Computed values

* Zn<sub>x</sub>Pd<sub>1−x</sub>S (x = 0.633) (F-43m), chemically disordered alloy: r²SCAN (remark: The cell didn't keep the structure that is given, since its atoms lie 0.35 Å (rms) from their sites and it was strained by 6%, so its values are those of a distorted form) ⟨Zn–S⟩ bond length 2.33 Å, ⟨Pd–S⟩ bond length 2.39 Å
* (La<sub>x</sub>Bi<sub>1−x</sub>)<sub>2</sub>Sn<sub>2</sub>O<sub>7</sub> (x = 0.9) (Fd-3m), chemically disordered alloy: r²SCAN (remark: The cell didn't keep the structure that is given, since the atoms of one kind of site moved 0.08 Å together, so its values are those of a distorted form) ⟨La–O⟩ bond length 2.55 Å, ⟨Bi–O⟩ bond length 2.58 Å